Simulation summary

Task: estimate the BEEF-vdW result for Ti2MnTl (space group P4/mmm).
Answer: volume of the unit cell (Z = 1) 67.69 Å³ and volume per atom 16.92 Å³

Task: estimate the HSE06+D3 result for Y2Br4ICl (space group Cm).
Answer: unit cell volume 595.3 Å³, number of formula units Z 2 and volume per atom 37.20 Å³

Task: estimate the PBE+D3(BJ) result for B2 lithium auride.
Answer: unit cell volume (2 atoms) 28.65 Å³

Task: estimate the GGA-PBEsol result for Cu$_{4}$PtPd$_{5}$ (space group P2/m).
Answer: unit-cell volume (10 atoms) 134.6 Å³ and volume per atom 13.46 Å³